With r²SCAN, we obtain for Al5AuMoTa (space group Pmm2) ((100)-plane biaxial strain: +1%) a longest Al bond length in the first coordination shell of 3.053 Å and a perpendicular strain ε⊥ along the (100) normal of -0.964 %.